## Fe2Ni3Rh3 [Pmmm]
DFT (r2SCAN) results
shear modulus of elasticity: 100 GPa
Young's modulus of elasticity: 260 GPa
Poisson's ratio: 0.30
theoretical density: 10 g/cm³
bulk modulus under hydrostatic loading: 219 GPa
universal elastic anisotropy index: 1.2

## Fe4Co5 [I4/mmm]
DFT (r2SCAN) results
shear modulus of elasticity: 121 GPa
Young's modulus of elasticity: 303 GPa